CuMnAsO6 (P-31c, No. 163) by r²SCAN+U => plasma frequency 0.81 eV, rms Fermi velocity 1.02 ×10⁵ m/s, resistivity times mean free path 85.4 ×10⁻¹⁶ Ω m², lowest plasma frequency 0.55 eV, highest plasma frequency 1.16 eV, resistivity times mean free path along best axis 44.1 ×10⁻¹⁶ Ω m²
Sr3Cu4Ge4 (Immm, No. 71) by r²SCAN => plasma frequency 3.89 eV, rms Fermi velocity 5.50 ×10⁵ m/s, resistivity times mean free path 18.4 ×10⁻¹⁶ Ω m², lowest plasma frequency 3.19 eV, highest plasma frequency 4.39 eV, resistivity times mean free path along best axis 14.9 ×10⁻¹⁶ Ω m²
W3O6(P2O7) (P21/m, No. 11) by r²SCAN+U => plasma frequency 1.35 eV, rms Fermi velocity 6.75 ×10⁵ m/s, resistivity times mean free path 182 ×10⁻¹⁶ Ω m², lowest plasma frequency 0.02 eV, highest plasma frequency 2.34 eV, resistivity times mean free path along best axis 60.6 ×10⁻¹⁶ Ω m²
Zr3MnAl3Ge2 (P-62m) by r²SCAN => plasma frequency 1.81 eV, rms Fermi velocity 2.36 ×10⁵ m/s, resistivity times mean free path 38.9 ×10⁻¹⁶ Ω m², lowest plasma frequency 1.62 eV, highest plasma frequency 2.13 eV, resistivity times mean free path along best axis 27.4 ×10⁻¹⁶ Ω m²